First-principles data

- NpRb4S8Y3 [R-3m]: r²SCAN+rVV10 electron mass (in the ab plane) 0.52 m_e, electron mass (along c) 0.74 m_e
- C18H20N8NiO2 [P-1]: r²SCAN+rVV10 electron mass (at 6° from a) 2.1 m_e, electron mass (at 17° from c) 7.1 m_e
- Ac2NaS6U [R3]: r²SCAN+rVV10 electron mass (in the ab plane) 8.5 m_e
- wurtzite-stannite Ag2S4SiZn: r2SCAN meta-GGA electron mass (along a) 0.23 m_e, electron mass (along c) 0.24 m_e, electron mass (along b) 0.25 m_e
- AgPtS3Sb [P212121]: r2SCAN meta-GGA electron mass (along c) 0.68 m_e, electron mass (along b) 1.1 m_e, electron mass (along a) 1.4 m_e
- RbLiZrBr6 [P-31c]: r²SCAN+rVV10 electron mass (in the ab plane) 9.5 m_e, electron mass (along c) 10 m_e
- clinopyroxene Ge2NaO6Sc: r2SCAN meta-GGA electron mass (at 13° from the normal to the ab plane) 0.42 m_e, electron mass (at 13° from a) 0.49 m_e, electron mass (along b) 0.64 m_e
- ClGaI2 [P-1]: r²SCAN+rVV10 electron mass (at 6° from [011]) 0.62 m_e, electron mass (at 18° from [01−1]) 1.6 m_e, electron mass (at 18° from the normal to the bc plane) 2.9 m_e
- C14H14Cl2CuN2O [P21]: r²SCAN+rVV10 electron mass (along b) 5.8 m_e
- C16H13FO3S [P-1]: r²SCAN+rVV10 electron mass (at 6° from b) 4.7 m_e, electron mass (at 11° from a) 16 m_e, electron mass (at 9° from the normal to the ab plane) 42 m_e
- C14H13BrClN3O3 [P-1]: r²SCAN+rVV10 electron mass (at 15° from the normal to the bc plane) 3.0 m_e, electron mass (at 10° from [01−1]) 8.4 m_e
- KMn2PdBr8 [P-1]: r²SCAN+U+rVV10 electron mass (at 6° from [111]) 0.73 m_e, electron mass (at 24° from [1−11]) 3.3 m_e, electron mass (at 28° from [10−1]) 15 m_e
- Cs2InAlSe4 [C2]: r²SCAN+rVV10 electron mass (at 3° from the normal to the ab plane) 0.30 m_e, electron mass (at 3° from a) 0.37 m_e, electron mass (along b) 0.46 m_e
- BaO3Sn2 [C2]: r2SCAN meta-GGA electron mass (along b) 0.73 m_e, electron mass (at 15° from c) 0.83 m_e, electron mass (at 15° from the normal to the bc plane) 2.1 m_e
- MnO5S [C2/c]: r²SCAN+U electron mass (along b) 8.9 m_e, electron mass (at 12° from [101]) 15 m_e
- CuMn2O4 [Imma]: r²SCAN+U electron mass (along c) 0.39 m_e, electron mass (along a) 0.43 m_e, electron mass (along b) 0.80 m_e
- FrSTl [Pnma]: r²SCAN+rVV10 electron mass (along a) 0.36 m_e, electron mass (along b) 0.48 m_e, electron mass (along c) 0.56 m_e
- F6O2SbV [P-1]: r²SCAN+rVV10 electron mass (at 3° from [10−1]) 6.7 m_e
- BrIO2Sc2 [C2/m]: r²SCAN+rVV10 electron mass (along c) 0.98 m_e, electron mass (along b) 2.3 m_e
- Br2Cl2Cs2Cu [Cmce]: r²SCAN+rVV10 electron mass (along c) 4.0 m_e, electron mass (along b) 6.2 m_e, electron mass (along a) 7.2 m_e
- grumiplucite (Bi2HgS4) [C2/m]: r²SCAN+rVV10 electron mass (at 3° from the normal to the ab plane) 0.23 m_e, electron mass (along b) 0.26 m_e, electron mass (at 3° from a) 0.53 m_e
- K2Sc2Te6Zr [C2/m]: r²SCAN+rVV10 electron mass (along a) 0.50 m_e, electron mass (along b) 0.51 m_e, electron mass (normal to the ab plane) 2.1 m_e
- MgMn4Si8O22 [P1]: r²SCAN+U electron mass (at 2° from c) 4.8 m_e, electron mass (at 19° from [110]) 19 m_e
- KAlVF6 [Imma]: r²SCAN+U electron mass (along a) 0.58 m_e, electron mass (along c) 0.60 m_e, electron mass (along b) 0.61 m_e